RbAsO$_{2}$ (rubidium metaarsenite) [Pbcm] / r2SCAN+rVV10 / field gradient Vzz at As -31.97 10²¹ V/m² / asymmetry η of the gradient at As 0.28 / quadrupole resonance frequency of ⁷⁵As 121.7 MHz / quadrupole coupling of ⁷⁵As 240.4 MHz